Simulation summary

When NiAu2Sn4(001) surface (No. 12) (t_film = 5.8 Å) is calculated with PBEsol, the work function is 4.5 eV.